Calculated properties

crystal, space group, case, functional, remark, result
LaPd3S4, Pm-3n, -, r2SCAN meta-GGA, -, average phonon frequency of the La atoms 106 cm^-1; average phonon frequency of the Pd atoms 128 cm^-1; average phonon frequency of the S atoms 270 cm^-1
TlTcF6, R-3m, -, r2SCAN meta-GGA, -, NN Tc–F separation 1.88 Å; NN Tl–F separation 2.93 Å
Li3P7, P212121, "Se on P's site, site 4a at 0.03 0.93 0.23, in the growth that favours it most", r2SCAN with HSE06 band edges, -, formation energy (E_F = E_g/2) 2.15 eV
1T-Lu2CCl2, P-3m1, -, HISS, -, calculated band-gap energy 2.0 eV
Ba3Pt2O9, No. 167, 600 K, r2SCAN meta-GGA, -, 50% quantile of the κ_L-weighted phonon frequency distribution 48 cm^-1; 90% quantile of the κ_L-weighted phonon frequency distribution 103 cm^-1
Ca2CuZn4Ga3, P-4m2, -, r2SCAN meta-GGA, -, shear modulus G 26.9 GPa; elastic modulus 71.2 GPa; lateral contraction ratio ν 0.33; volumetric mass density 5.55 g cm⁻³; inverse volume compressibility 67.5 GPa; universal anisotropy factor A_U 0.38
Ti3Mn2Cd, No. 123, -, r2SCAN meta-GGA, -, bulk elastic modulus 139 GPa
potassium fluoroselenite, No. 11, n-type conduction, r2SCAN + spin-orbit coupling, -, S at carrier concentration 1e+18 cm⁻³ and T = 900 K -780 uV/K; S at carrier concentration 1e+19 cm⁻³ and T = 900 K -581 uV/K; S at carrier concentration 1e+20 cm⁻³ and T = 900 K -383 uV/K; S at carrier concentration 1e+21 cm⁻³ and T = 900 K -188 uV/K
ZrZnGe2, No. 129, -, r2SCAN meta-GGA, -, enthalpy of formation -0.5 eV/atom
Cu3Au-type Pt3In, -, -, rSCAN, -, DOS near E_F (about ±0.2 eV) 0.721 states/eV per atom; average electron speed at the Fermi level 4.214 10⁵ m/s
PdGa, P213, -, r2SCAN meta-GGA, -, ħω_ph at 50% of cumulative ρ(77 K) 12 meV
NiSeO2, No. 1, -, r2SCAN+U, -, E_hull 320 meV per atom; volumetric mass density 4.88 g cm⁻³
MgCu5Cd4, P4/mmm, -, r2SCAN meta-GGA, -, volumetric mass density 8.45 g cm⁻³; formation energy ΔE_cp relative to the most competing phases 78 meV per atom; atomization energy per atom 2.52 eV/atom; DOS(E_F) 0.25 per eV per atom
amorphous Hf81Ba19 oxide, -, -, r2SCAN+rVV10, a learned potential made the glass, gravimetric density 8.373 g cm⁻³; Young's modulus E 111.652 GPa; mean number of nearest neighbours around a cation 6.521; mean bond length 2.268 Å; energy of formation from the elements -3.664 eV/atom
wurtzite-derived Mg2SbN3, -, vacant Mg site, HSE06 hybrid DFT, further charges may be stable, (0/+2) CTL above the VBM 0.74 eV; (0/+2) CTL below the CBM 1.96 eV; (-2/0) CTL above the VBM 2.57 eV; (-2/0) CTL below the CBM 0.13 eV
Ta8NbW2, No. 12, -, r2SCAN meta-GGA, -, "CIELAB lightness L* 74; CIELAB a* (+ red, − green) 2; b* (CIELAB color) 0.00; colour coordinate C* (CIELAB) 2"
tin(II) oxide, No. 57, -, r2SCAN+rVV10, -, principal EFG component V_zz at the Sn site -25.6 ×10²¹ V/m²; EFG asymmetry (Sn) 0.20; principal EFG component V_zz at the O site 4.14 ×10²¹ V/m²; EFG asymmetry (O) 0.36; modulus of the oxygen nuclear quadrupole coupling e²Qq/h 2.56 MHz; highest O NQR frequency 0.750 MHz
TiAuAl, No. 71, -, MACE-MPA-0 (machine-learned potential), -, lowest zone-centre optic mode frequency (negative when imaginary) 65.21 cm^-1
Y4Fe3B6, C2/m, "(110) surface, ending in Y over 2 B and Fe", r2SCAN meta-GGA, -, E_vac − E_F 3.0 eV
NaSrRhH6, No. 216, -, HSE06 hybrid DFT, -, calculated minimum vertical gap between the valence and conduction bands 4.67 eV; calculated band gap including spin-orbit coupling 4.30 eV; calculated spin-orbit-corrected direct band-gap energy 4.59 eV
Sr2Rh3Ge5, Ibam, -, r2SCAN meta-GGA, -, principal EFG component V_zz at the Sr site 1.10 ×10²¹ V/m²; EFG asymmetry (Sr) 0.75; modulus of the strontium nuclear quadrupole coupling e²Qq/h 8.08 MHz; highest Sr NQR frequency 1.28 MHz
YRh2Ga, No. 225, -, r2SCAN meta-GGA, -, bulk elastic modulus 152 GPa
Ni7Pt3, No. 25, -, r2SCAN meta-GGA, -, Fermi-level DOS including spin-orbit effects 1.09 per eV per atom; binding energy per atom relative to free atoms (SOC included) 4.76 eV/atom
ordered InAs0.875P0.125, No. 216, "As-on-In antisite, 16e site, x = 0.13, y = 0.13, z = 0.13, in the growth limit that most favours the defect", r2SCAN+rVV10 with HSE06 band edges, further charges may be stable, "formation energy (charge +1, Fermi level at VBM) 0.76 eV; formation energy (charge 0, Fermi level at VBM) 1.29 eV"
SrMg2ZnIn, No. 107, -, r2SCAN meta-GGA, -, reflectivity at 450 nm 50 %; reflectivity at 550 nm 66 %; reflectivity at 633 nm 69 %; reflectivity at 650 nm 69 %
Zr2Ni3P3, No. 62, -, r2SCAN meta-GGA, -, shear modulus G 97.0 GPa; elastic modulus 248 GPa; lateral contraction ratio ν 0.28; volumetric mass density 6.74 g cm⁻³; inverse volume compressibility 184 GPa; universal anisotropy factor A_U 0.15
Rb3NaCu2P2, No. 6, -, r2SCAN+rVV10, -, Rb 4p orbital occupancy per atom 6.0; occupied Rb 4p band center relative to the valence band maximum -12.16 eV; Cu 3d orbital occupancy per atom 9.8; occupied Cu 3d band center relative to the valence band maximum -2.17 eV; P 3p orbital occupancy per atom 4.6; occupied P 3p band center relative to the valence band maximum -1.69 eV
Sc3SeS3, No. 214, -, r2SCAN meta-GGA, -, scandium 3d density of states at the Fermi energy per eV per scandium atom 0.76; selenium 4p density of states at the Fermi energy per eV per selenium atom 0.044; sulfur 3p density of states at the Fermi energy per eV per sulfur atom 0.067
KNa2TiCl6, No. 1, -, r2SCAN+U+rVV10, -, effective mass m_n* for electrons 5° away from [11−1] 15 m₀; effective mass m_n* for electrons 11° away from [111] 22 m₀
Y2CoPt, Amm2, -, r2SCAN + spin-orbit coupling, -, orbital contribution to the Co magnetic moment with spins oriented along the c axis 0.082 Bohr magnetons
LaSn2Ge, No. 123, -, r2SCAN meta-GGA, -, principal EFG component V_zz at the Ge site 13.5 ×10²¹ V/m²; EFG asymmetry (Ge) 0.00; modulus of the germanium nuclear quadrupole coupling e²Qq/h 64.1 MHz; highest Ge NQR frequency 10.7 MHz
Ti5V8, No. 166, -, r2SCAN meta-GGA, -, d ln μ/d ln V of the magnetic moment μ 4.58; inverse volume compressibility 123 GPa